Task: estimate the r2SCAN meta-GGA result for HfPd6Ge (space group Cmmm).
Answer: real part of the dielectric constant at a wavelength of 633 nm 4.8 and ε″(633 nm) 29

Task: estimate the r2SCAN meta-GGA result for YZr$_4$Rh$_5$ (space group P4/mmm).
Answer: real part of the dielectric constant at a wavelength of 633 nm -1.8 and ε″(633 nm) 12